Simulation summary

Calculations on TaS5 (P21/m) with r²SCAN+D4 yield a unit cell volume of 259.3 Å³ and a number of atoms in the cell of 12. Calculations on high-temperature clinoenstatite (MgSiO3) (C2/c, No. 15) with PET-OMat-S+D3(BJ) (machine-learned potential) yield a unit cell volume (40 atoms) of 434.5 Å³ and a volume per atom of 10.86 Å³.